DFT results

| compound | space group | system | functional | result |
|---|---|---|---|---|
| VTaO5 | P4/n | - | r²SCAN | m*_DOS (electrons) 1.8 m0; effective density of states in the conduction band at 300 K 6e+19 cm^-3; spacing of the two lowest CBs 1.01 eV; hole effective mass m_h* 1.9 m0; m*_DOS,h 8.6 m0; 300 K effective density of valence-band states N_V 6.3e+20 cm^-3 |
| Lu3O4F | C2/c | - | r²SCAN | ρ_calc 9.13 g/cm^3; energy relative to the most stable decomposition products 189 meV atom⁻¹; cohesive energy 6.93 eV atom⁻¹ |
| SnMg3SrN4 | Cm | +0.75% biaxial strain in the (001) plane | HSE | calculated smallest direct gap 2.130 eV; E_strained − E_unstrained 0.792 meV atom⁻¹; average in-plane stress (tensile positive) 1.181 GPa |
| NiCoFe2N | P4/mmm | - | HSE | calculated electronic band gap 0.00 eV |